RbYS2 in R-3m, +3.6% shear strain between [11-20] and [0001]
functional: PBEsol
remark: without LO-TO splitting
highest-frequency Γ mode without LO–TO splitting: 270 cm^-1

SrCa4O5 in C2/m, holes
functional: r2SCAN+SOC
Seebeck coefficient at 900 K and a carrier concentration of 1e+18 cm⁻³: 820 μV K⁻¹
Seebeck coefficient at 900 K and a carrier concentration of 1e+19 cm⁻³: 622 μV K⁻¹
Seebeck coefficient at 900 K and a carrier concentration of 1e+20 cm⁻³: 425 μV K⁻¹
Seebeck coefficient at 900 K and a carrier concentration of 1e+21 cm⁻³: 234 μV K⁻¹

Mg7InGa5 in Imm2
functional: r²SCAN
elastic stiffness C11: 75.0 GPa
elastic stiffness C12: 41.6 GPa
elastic stiffness C13: 36.1 GPa
elastic stiffness C22: 68.0 GPa
elastic stiffness C23: 35.9 GPa
elastic stiffness C33: 65.2 GPa

Ga2AlTe3 in C2/m, for T = 300 K
functional: r2SCAN+rVV10
median vg of heat-carrying phonons along the direction of lowest κ: 0.66 km s⁻¹
median lifetime of phonons carrying heat along the worst-conducting direction: 52 ps

C4H14Al2N2O10P2 in P21/c
functional: HSE06
calculated minimum direct energy gap: 7.16 eV
calculated SOC-corrected band gap: 7.16 eV

alpha-TeO2, for T = 300 K
functional: r²SCAN
phonon frequency below which 50% of the heat is carried: 50 cm^-1
phonon frequency below which 90% of the heat is carried: 240 cm^-1

InGa7N8 in Cm, Ga vacancy, site 2a at 0.09 0 0.67
functional: HSE06
remark: further charges may be stable
(1-/2-) thermodynamic transition level above the valence band edge: 1.54 eV
(1-/2-) thermodynamic transition level below the conduction band edge: 1.15 eV
(2-/3-) thermodynamic transition level above the valence band edge: 2.09 eV
(2-/3-) thermodynamic transition level below the conduction band edge: 0.60 eV

SrMgSn in Pnma
functional: r²SCAN
percent change in lattice parameter a per 1% change in volume: 0.32
percent change in lattice parameter b per 1% change in volume: 0.22
per cent change in c-axis length for a unit-cell volume change of 1 per cent: 0.45